First-principles data

Ga2Te5(101) [I4/m] covered by MoO3(100) [Pnma] by r²SCAN+rVV10 with HSE06 band edges → VBO (MoO3 − Ga2Te5) -3.19 eV, CBO (MoO3 − Ga2Te5) -1.49 eV
Th2SbTe (Fm-3m, no. 225) by r²SCAN+rVV10 (remark: with spin-orbit coupling) → ΔE vs. competing phases 43 meV per atom
YMgNi4 (F-43m) by DFT-r2SCAN → average volume per atom 13.9 Å³ per atom
VMg4O5 (I4/m, no. 87) by r²SCAN+U+rVV10 → largest atomic magnetic moment 2.19 Bohr magnetons, magnetization 0.00 T, energetic preference for ferromagnetism over the lowest-lying alternative ordering -42 meV per magnetic atom